{"compound": "beta-HfNI", "system": "sheet, 1-layer slab", "method": "PBE+D3(BJ)", "cleavage energy [J/m2]": 0.36}
{"compound": "NbSSe", "space_group": "P3̄m1, No. 164", "system": "sheet, 1-layer slab", "method": "PBE+D3(BJ)", "cleavage energy [J/m2]": 0.54}